| formula | space group | case | theory | remark | result |
|---|---|---|---|---|---|
| Mo2Sb3 | No. 167 | - | MACE-MPA-0 (machine-learned potential) | - | formation energy per atom 0.14 eV/atom |
| ordered W0.75Mo0.25S0.5Se1.5 | No. 187 | neutral molybdenum self-interstitial, 36-atom cell, from the pure elements | LDA | doubtful: it includes the strain energy of another functional's geometry | E_form 2.52 eV |